Task: estimate the derived from G0W0 from r2SCAN result for orthorhombic GaPSe2S2 [P222, No. 16].
Answer: calculated lowest direct QP bandgap (G0W0, before subtracting the exciton binding energy) 3.24 eV